When RuCrAs (P-62m, no. 189) is calculated with r2SCAN, the magnetic moment per formula unit is 0.00 μB.
When Ta2Zn2O7 (P-1, no. 2) is calculated with r2SCAN, the magnetic moment per formula unit is 0.00 μB.
When Al3FeO6 (R3, no. 146) is calculated with r²SCAN+U (remark: the magnetic order is undecided), the magnetic moment per formula unit is 5.0 μB.
When FeCu2I4 (I-42m, no. 121) is calculated with LDA+U, the magnetic moment per formula unit is 0.00 μB.
When CuNb2O6 (P-1) is calculated with PBEsol+U (remark: not the ground state), the magnetic moment per formula unit is 1.00 μB.
When Ba3CrNb32O56 (P1) is calculated with r2SCAN (remark: the magnetic order is undecided), the magnetic moment per formula unit is 4.00 μB.
When AlTlLiF5 (Cc, no. 9) is calculated with r2SCAN, the magnetic moment per formula unit is 0.00 μB.
We ran PBE on Ba3NiC4N2 (P2_1/m, no. 11) and found that its magnetic moment per formula unit is 0.00 μB.
When Re3Mo3LiTe8 (P1, no. 1) is calculated with r²SCAN+rVV10, the magnetic moment per formula unit is 0.00 μB.
When Pb4Pt (P4/nbm, no. 125) is calculated with PBE, the magnetic moment per formula unit is 0.00 μB.
When Hf3Sc2KB8O2 (P-6m2, no. 187) is calculated with r2SCAN, the magnetic moment per formula unit is 0.00 μB.
When Cd2SbI (I-42d, no. 122) is calculated with r²SCAN+rVV10, the magnetic moment per formula unit is 0.00 μB.
When L10 PtNi (P4/mmm, no. 123) is calculated with r²SCAN+SOC, the magnetic moment per formula unit is 1.21 μB.
When MnK2Cl5Br (I4mm, no. 107) is calculated with HSE06 (remark: another spin order may be lower), the magnetic moment per formula unit is 3.00 μB.
When PtMg2Ba (Cmcm, no. 63) is calculated with r²SCAN+rVV10, the magnetic moment per formula unit is 0.00 μB.
When Mn2FePt3 (Cmmm) is calculated with PBE (remark: another spin order may be lower), the magnetic moment per formula unit is 9.58 μB.
We ran r2SCAN on double perovskite TaScSr2O6 (P2_1/c, no. 14) and found that its magnetic moment per formula unit is 0.00 μB.
We ran r²SCAN+U on CuFeO3 (Pnma) and found that its magnetic moment per formula unit is 0.00 μB.
We ran r2SCAN on Ga4NiLu (Cmcm, no. 63) and found that its magnetic moment per formula unit is 0.00 μB.
When La2GeCl2 (R-3m, no. 166) is calculated with r²SCAN+rVV10, the magnetic moment per formula unit is 0.00 μB.
When Mn2SrF6 (P-31m, no. 162) is calculated with LDA+U, the magnetic moment per formula unit is 10.00 μB.
We ran r²SCAN+U on Co10Ge3O16 (R-3m, no. 166) and found that its magnetic moment per formula unit is 12.00 μB.
When Si2Te (Pmmn, no. 59) is calculated with r²SCAN+rVV10, the magnetic moment per formula unit is 0.00 μB.
When SnTi2MnO6 (R3, no. 146) is calculated with LDA (remark: another spin order may be lower), the magnetic moment per formula unit is 5.0 μB.
When Sc3Si (P42/n) is calculated with r2SCAN, the magnetic moment per formula unit is 1.25 μB.
We ran HSE06 on ThZnN2 (P3m1, no. 156) and found that its magnetic moment per formula unit is 0.00 μB.
We ran PBE on Ag2CoBi (Fm-3m) (remark: another spin order may be lower) and found that its magnetic moment per formula unit is 1.43 μB.
We ran r²SCAN+D4 on R-12 (Fdd2, no. 43) and found that its magnetic moment per formula unit is 0.00 μB.
We ran rev-vdW-DF2 on MoTe4Br (P-1, no. 2) and found that its magnetic moment per formula unit is 0.00 μB.
When W2CuYO8 (P2/c, no. 13) is calculated with r²SCAN0, the magnetic moment per formula unit is 0.00 μB.
When vanadium ditelluride (Pnnm, no. 58) is calculated with HSE06 (remark: not the ground state), the magnetic moment per formula unit is 0.00 μB.
We ran r2SCAN on TlCu2O10Se2 (C2/m, no. 12) and found that its magnetic moment per formula unit is 1.00 μB.